First-principles data

- NaSrB5O9 [P2_1/c]: r²SCAN formation enthalpy -2.73 eV atom⁻¹
- Cs4ZnGe2O7 [P-1]: r²SCAN formation enthalpy -1.80 eV atom⁻¹
- vanadium tungsten silicide (VWSi2) [Pm]: r²SCAN formation enthalpy -0.38 eV atom⁻¹
- C18H42O2OsP2 [P-1]: r2SCAN+rVV10 formation enthalpy -0.21 eV atom⁻¹
- barium lead chloride (Ba3Pb2Cl10) [R-3m]: r2SCAN+rVV10 formation enthalpy -2.38 eV atom⁻¹
- intermetallic Hf4MnGa [P4/mcc]: SevenNet-0 (machine-learned potential) formation enthalpy -0.29 eV atom⁻¹
- CsVF6 [F-43m]: optPBE-vdW formation enthalpy -2.98 eV atom⁻¹
- CsSnSeS2 [P-1]: r2SCAN+rVV10 formation enthalpy -0.86 eV atom⁻¹
- yttrium molybdenum nitride (YMoN2) [Pnma]: r²SCAN formation enthalpy -1.31 eV atom⁻¹
- RhSb3Se3S5 [Cm]: r2SCAN+D3(BJ) formation enthalpy -0.33 eV atom⁻¹
- LaTiNi2 [Amm2]: r²SCAN formation enthalpy -0.13 eV atom⁻¹
- intermetallic SrCu6Al [Immm]: r²SCAN formation enthalpy -0.07 eV atom⁻¹
- BAs0.238P0.762O4 [I-4], disordered solid solution: r²SCAN formation enthalpy -2.32 eV atom⁻¹
- calcium tungsten oxide (CaWO4) [I4_1/a]: HSE formation enthalpy -2.67 eV atom⁻¹; vs measured: formation enthalpy = -387 kcal/mol (298 K)
- AgY2AsTe2 [I-4m2]: r²SCAN formation enthalpy -1.03 eV atom⁻¹
- AuS2O6F2 [P-1]: r2SCAN+rVV10 formation enthalpy -1.24 eV atom⁻¹